{"formula": "Ti2FeCoSb2", "sg": "P-4m2", "xc": "r2SCAN", "conventional cell volume (6 atoms) [Å³]": 103.5}
{"formula": "MoSnTe4", "sg": "No. 36", "xc": "rev-vdW-DF2", "unit cell volume (Z = 4) [Å³]": 685.3}
{"formula": "UBe14C8", "sg": "No. 164", "xc": "r2SCAN", "cell volume V (23 atoms) [Å³]": 169.7, "volume per atom [Å³]": 7.380}
{"formula": "FrKNaAs", "sg": "P-3m1", "xc": "PBEsol", "volume of the unit cell (Z = 2) [Å³]": 313.1}
{"formula": "Ni6Sc2O9", "sg": "P-31m", "xc": "HSE06", "unit cell volume (Z = 1) [Å³]": 170.0}
{"formula": "hexagonal-diamond Ge", "sg": "P63/mmc", "xc": "PET-OMAD-S (machine-learned potential)", "unit cell volume [Å³]": 91.08, "number of atoms in the cell": 4}
{"formula": "GaAlO3", "sg": "No. 11", "xc": "MACE-MPA-0 (machine-learned potential)", "unit-cell volume (Z = 2) [Å³]": 110.8}
{"formula": "Ca3Pd13Sb2", "sg": "No. 123", "xc": "r2SCAN", "unit cell volume (Z = 1) [Å³]": 319.7}
{"formula": "Pb2SnO6", "sg": "No. 162", "xc": "r2SCAN+rVV10", "conventional cell volume (Z = 1) [Å³]": 125.6}
{"formula": "TlAuSe", "sg": "No. 63", "xc": "HSE06", "volume of the conventional unit cell [Å³]": 368.4, "number of formula units Z": 4}
{"formula": "In2AlAs3", "sg": "No. 44", "xc": "PBEsol", "unit cell volume (Z = 2) [Å³]": 315.3}
{"formula": "Hf4ZrN5", "sg": "No. 71", "xc": "PET-OMat-S (machine-learned potential)", "volume of the conventional unit cell [Å³]": 234.9, "number of atoms in the cell": 20}